First-principles data

formula, symmetry, theory, net magnetic moment [μB/formula unit]
YCu5S4, C2/m, r2SCAN+rVV10, 0.00